Simulation summary

Li2Fe3O5 [P1], element: Fe | r2SCAN meta-GGA | span of ⁵⁷Fe chemical isomer shifts among the iron sites 0.36 mm/s | ⁵⁷Fe Mössbauer quadrupole splitting ΔEQ 1.31 mm/s